orthorhombic PtGeSe in Pca2_1 by r2SCAN+rVV10 -> volume of the unit cell 220.4 Å³, number of formula units Z 4, volume per atom 18.37 Å³
Si5C4Sn in R3m by GFN1-xTB (tight binding) -> cell volume (hexagonal axes) 432.6 Å³, number of formula units Z 3
monoclinic MgAu8Al2 in C2/m by GGA-PBEsol -> cell volume 364.1 Å³, number of atoms in the cell 22, volume per atom 16.55 Å³
monoclinic Ti4CO5 in C2/m by DFT-LDA -> volume of the conventional unit cell (20 atoms) 206.3 Å³
monoclinic TlPS2Se2 in C2 by PET-OMAD-S+D3(BJ) (machine-learned potential) -> unit cell volume (12 atoms) 288.8 Å³
orthorhombic CaAl2ThO6 in Pmn2_1 by r2SCAN meta-GGA -> unit cell volume (20 atoms) 209.8 Å³
SrC2-II in C2/c by r2SCAN meta-GGA -> unit-cell volume 231.1 Å³, number of atoms in the cell 12
rhombohedral Ti3N2 in R-3c by optB86b-vdW -> cell volume (hexagonal axes) 333.3 Å³, number of formula units Z 6
Zr2CN in Pnma by r2SCAN meta-GGA -> unit cell volume 201.4 Å³, number of formula units Z 4
rhombohedral VTiCN in R3m by PET-OMAD-S (machine-learned potential) -> volume of the conventional unit cell (hexagonal axes, Z = 3) 108.8 Å³
Al2S2Te in I41md by r2SCAN meta-GGA (remark: doubtful: two programs disagree under PBEsol) -> unit cell volume 513.4 Å³, number of formula units Z 4
tetragonal LuAg2 in I4/mmm by GGA-PBEsol -> unit cell volume 117.0 Å³, number of atoms in the cell 6
rhombohedral Se (selenium) in R-3m by BEEF-vdW -> unit cell volume (hexagonal axes) 168.9 Å³, number of atoms in the cell 6, volume per atom 28.15 Å³
hexagonal DyCuPb in P6_3/mmc by r2SCAN meta-GGA -> cell volume V 134.2 Å³, number of formula units Z 2
black P in Cmce by HSE06+D3(BJ) -> cell volume V 140.1 Å³, number of atoms in the cell 8, volume per atom 17.51 Å³
hexagonal K2Ag2SeTe in P-6m2 by N12 -> unit cell volume 178.4 Å³, number of formula units Z 1, volume per atom 29.73 Å³
Al4SiGeS10 in P1 by GGA-PBEsol -> conventional cell volume 376.3 Å³, number of formula units Z 1
rhombohedral Cd6ZnSe3Te4 in R3m by GGA-PBEsol -> conventional cell volume (hexagonal axes, 42 atoms) 1285 Å³
tetragonal Gd4Si2O7Se3 in I4_1/amd by r2SCAN meta-GGA -> unit cell volume (Z = 8) 2012 Å³, volume per atom 15.72 Å³
tetragonal Nb3Ru in P4/mmm by r2SCAN meta-GGA -> volume of the conventional unit cell 67.37 Å³, number of atoms in the cell 4
monoclinic LaAlTeSe in Pm by GGA-PBEsol -> conventional cell volume 314.4 Å³, number of atoms in the cell 12
monoclinic Cd6SSe2Te3 in C2 by GGA-PBE -> unit cell volume 636.8 Å³, number of atoms in the cell 24
orthorhombic PtNiCuAl3 in Amm2 by r2SCAN meta-GGA -> cell volume V 160.1 Å³, number of formula units Z 2
Rb2ThCl4IBr in Cm by HSE06 hybrid DFT -> unit cell volume 696.3 Å³, number of formula units Z 2
orthorhombic Au3InSn3Bi in Pmmm by r2SCAN meta-GGA -> cell volume V 200.5 Å³, number of formula units Z 1
orthorhombic AgScInAl in Pmmm by GGA-PBEsol -> cell volume V 75.42 Å³, number of atoms in the cell 4
cubic zirconia in Fm-3m by GGA-PBEsol -> cell volume V 130.1 Å³, number of atoms in the cell 12
rhombohedral AgZn8Ga6 in R-3 by r2SCAN meta-GGA -> volume of the conventional unit cell (hexagonal axes, Z = 3) 759.2 Å³, volume per atom 16.87 Å³
monoclinic CsBe2Cl5 in C2 by r2SCAN meta-GGA -> unit-cell volume (Z = 2) 411.0 Å³
rutile germanium dioxide by PET-OMat-S (machine-learned potential) -> cell volume 58.55 Å³, number of atoms in the cell 6, volume per atom 9.759 Å³
B1 gallium arsenide by DFT-LDA -> unit cell volume 146.6 Å³, number of formula units Z 4
orthorhombic HfTi3 in Imm2 by GGA-PBE -> unit-cell volume (8 atoms) 149.3 Å³